## orthorhombic PSc3 (Cmcm, No. 63)
DFT (PBEsol) results
bulk modulus: 79 GPa